{"formula": "Cu₂InAlSe₄", "sg": "I4̄, #82", "xc": "r²SCAN+rVV10", "density [g/cm³]": 5.34, "energy above the lowest-energy combination of other phases [meV/atom]": 4, "cohesion energy [eV atom⁻¹]": 3.81}